Calculated properties

Sc2RuC2 (P4/mbm); r²SCAN; Sc 3d orbital occupancy per atom 1.9; band center ε_3d − EF of occupied Sc states -3.28 eV; Ru 4d orbital occupancy per atom 7.2; band center ε_4d − EF of occupied Ru states -2.95 eV; C 2p orbital occupancy per atom 3.3; band center ε_2p − EF of occupied C states -4.57 eV
monoclinic Y3Lu5O4 (No. 5); r2SCAN+D3(BJ)-ATM; calculated energy band gap 0.00 eV
trigonal germanium diselenide (No. 164); HSE06+D3; net magnetization 0.00 μ_B/atom
orthorhombic K2TlPO4 (No. 44), (100) surface plane, 5.7 Å slab; r2SCAN+D4; surface formation energy 0.42 J m⁻²
Rh(111) on NaCl(110) (rock salt structure); r2SCAN+rVV10 with HSE06 band edges; electron barrier height 2.76 eV
monoclinic Ag2Pb5Cl12 (No. 12); r2SCAN+rVV10; EFG tensor eigenvalue Vzz for Ag -3.09 ×10²¹ V/m²; η of the EFG at Ag 0.27
Fe73W7Co5B15 glass; r²SCAN (remark: a learned potential made the glass); mass density 8.649 g/cm^3; mean coordination 12.4; mean nearest-neighbour bond distance 2.527 Å; per-atom formation energy 0.096 eV per atom
trigonal BaMg2As2(0001)/orthorhombic Ag2SO4(001) heterojunction; r2SCAN+rVV10 with HSE06 band edges; hole barrier from BaMg2As2 into Ag2SO4 1.67 eV; electron barrier from Ag2SO4 into BaMg2As2 0.0858 eV
rhombohedral RbNpPo2 (No. 166); r2SCAN+rVV10; separation of the two highest valence bands in the VBM spin channel 0.03 eV
monoclinic CuCdAlSe3 (No. 8); DFT-LDA (remark: doubtful: it includes the strain energy of another functional's geometry); formation energy -0.56 eV per atom
rhombohedral Li3InV2O8 (No. 146); GW (G0W0@r2SCAN); calculated energy band gap 5.54 eV
triclinic C20H26Cl4F2N8P4 (No. 2); r2SCAN+rVV10; energy above hull (E_hull) 226 meV per atom; cohesive energy of the solid 4.55 eV per atom; ρ 1.72 g/cm^3
hexagonal Zr6RhBi2 (No. 189), germanium on the bismuth site (Ge_{Bi}), 1-in-6 replacement; GGA-PBEsol; substitution energy E_sub -0.75 eV
β-europium orthosilicate, (010) surface plane; r²SCAN; surface formation energy 0.83 J m⁻²
La2C (R-3m); optB86b-vdW; barrier height for layer gliding 0.87 meV/Å²; interlayer slip barrier (harder-to-shear interface if there are two) 0.87 meV/Å²
orthorhombic PbPa2MoO8 (No. 65); HSE; calculated minimum direct band gap 2.05 eV
hexagonal HfTiNi4Al2 (No. 187); r²SCAN; absorptive part of the interband relative permittivity at 3 eV 15; absorptive part of the interband relative permittivity at 5 eV 7.5
interstitial chlorine segregated at the WSi2(110)/Si(111) interface, 0.49 x 10^14 cm^-2; r²SCAN (remark: another sort of site lies lower; an idealized interface; this method failed its lab check); change in n-type Schottky barrier height (doped − undoped) 0.00 eV
tetragonal MoMnFeAl (No. 99), ε_biax = +3.6% in the (100) plane; HSE; lowest zone-centre optic mode frequency (negative when imaginary) 160.4 cm⁻¹
monoclinic Sr2PdSn3 (No. 8); r²SCAN; EFG tensor eigenvalue Vzz for Pd -2.18 ×10²¹ V/m²; η of the EFG at Pd 0.28; magnitude of e²qQ/h at the Pd site 34.8 MHz; frequency of the uppermost Pd NQR line 10.3 MHz
AlN(0001)–LaNi3 interface; r²SCAN; interface energy 1.37 J m⁻²
cubic Hf6Pd7Ga16 (No. 225); r²SCAN; Hf 5d PDOS at EF (states/eV/Hf atom) 0.30; Pd 4d PDOS at EF (states/eV/Pd atom) 0.074; Ga 4s PDOS at EF (states/eV/Ga atom) 0.021; Ga 4p PDOS at EF (states/eV/Ga atom) 0.11
amorphous Ga40O60, magnesium interstitial (Mg_{i}), site average; HSE (remark: this method failed its lab check; a learned potential made the glass; the carrier often lies away from the defect; often metastable); E(0/+2) - E_VBM 3.70 eV; E_CBM - E(0/+2) 0.05 eV
Y3NiPt2 (P21/m); r²SCAN; shortest Ni–Pt distance 2.69 Å; shortest Y–Pt distance 2.86 Å
tetragonal Hf3Fe2Ag (No. 123); r2SCAN with spin–orbit coupling; local orbital moment on Fe for spin quantisation along the c axis 0.032 μB
orthorhombic Mo2IrPt (No. 47); r²SCAN; Mo 4d PDOS at EF (states/eV/Mo atom) 0.87; Ir 5d PDOS at EF (states/eV/Ir atom) 0.36; Pt 5d PDOS at EF (states/eV/Pt atom) 0.34
trigonal TlPt2Se3 (No. 164), iodine on the selenium site (I_{Se}), in the growth limit that most favours this defect; r2SCAN with HSE06 band edges (remark: further charges may be stable); midgap formation energy 1.30 eV
rhombohedral hafnium (No. 166); GGA-PBEsol; mean density of states in a window of roughly ±0.2 eV centred on EF 1.025 states/eV per atom; average Fermi velocity 3.707 10⁵ m/s
A15 Nb3Pt (Pm-3n); r²SCAN; bulk modulus B0 216 GPa
triclinic C14H11NO2 (No. 2); HSE; calculated energy band gap 3.56 eV
trigonal V3Br7Cl (No. 156); r2SCAN+U+rVV10; EFG tensor eigenvalue Vzz for V -3.26 ×10²¹ V/m²; η of the EFG at V 0.01; magnitude of e²qQ/h at the V site 4.10 MHz; frequency of the uppermost V NQR line 0.880 MHz; EFG tensor eigenvalue Vzz for Cl -3.60 ×10²¹ V/m²; η of the EFG at Cl 0.00
trigonal CoRhTeO6 (No. 163); HSE; calculated energy band gap 0.40 eV